{"formula": "AlAgTeS", "sg": "I2_12_12_1, No. 24", "xc": "r²SCAN + spin-orbit coupling", "Seebeck coefficient Sa of the undoped material at 900 K [μV K⁻¹]": -450, "Seebeck tensor component Sbb at 900 K without doping [μV K⁻¹]": -618, "intrinsic Seebeck coefficient along the c axis at 900 K [μV K⁻¹]": -652}
{"formula": "NdNaO2", "sg": "I4_1/amd, No. 141", "xc": "r²SCAN", "formation energy per atom [eV atom⁻¹]": -2.87}
{"formula": "HoB12", "sg": "Fm-3m, No. 225", "xc": "r²SCAN", "first-neighbor distance r(B–B) [Å]": 1.71, "Ho–B nearest-neighbor distance [Å]": 2.78}
{"formula": "Ga2CuAgTe2Se2", "sg": "C2, No. 5", "case": "V(Cu), in the growth that favours it most", "xc": "r²SCAN+rVV10 with HSE06 band edges", "defect formation energy at the valence band maximum (q = 0) [eV]": 0.34, "defect formation energy at the valence band maximum (q = -1) [eV]": 0.39}
{"formula": "ZnSiN2", "sg": "I-42d", "case": "-1.2% biaxial strain in the (001) plane", "xc": "r²SCAN", "strain perpendicular to the (001) plane [%]": 1.293}
{"formula": "Ni11Sc3Si4", "sg": "P6_3/mmc, No. 194", "xc": "r²SCAN", "plasma energy [eV]": 1.96, "Fermi velocity vF (rms) [×10⁵ m/s]": 1.51, "interconnect figure of merit ρλ [×10⁻¹⁶ Ω m²]": 21.4, "minimum unscreened plasma frequency [eV]": 1.74, "ωp,max [eV]": 2.34, "ρ0λ along the best axis [×10⁻¹⁶ Ω m²]": 16.0}
{"formula": "BeAg2GeSe4", "sg": "I-4, No. 82", "xc": "r²SCAN", "high-frequency relative permittivity": 8.03, "lattice contribution to the permittivity ε_latt": 2.61, "n": 2.83, "n_max − n_min": 0.034, "normal-incidence reflectance below the band gap": 0.229, "optical polarizability [Å³ per formula unit]": 30.8}
{"formula": "RuCaO3", "sg": "Pnma, No. 62", "xc": "r²SCAN", "stiffness matrix element C11 [GPa]": 302, "stiffness matrix element C12 [GPa]": 121, "stiffness matrix element C13 [GPa]": 179, "stiffness matrix element C22 [GPa]": 350, "stiffness matrix element C23 [GPa]": 112, "stiffness matrix element C33 [GPa]": 269}